Simulation summary

vdW-DF2 gives HoIr (Pm-3m) a cell volume V of 42.88 Å³ and a number of formula units Z of 1.
PET-OMat-S (machine-learned potential) predicts that lanthanum orthoarsenate (LaAsO4) (I4_1/amd) has a unit cell volume (24 atoms) of 369.2 Å³ and a volume per atom of 15.38 Å³.
r2SCAN+U+rVV10 gives ZrSiO3 (R-3) a unit cell volume (hexagonal axes, Z = 6) of 363.3 Å³.
PET-OMAD-S+D3(BJ) (machine-learned potential) predicts that Al2TeSe (P-3m1) has a volume of the unit cell of 208.4 Å³, a number of atoms in the cell of 8 and a volume per atom of 26.05 Å³.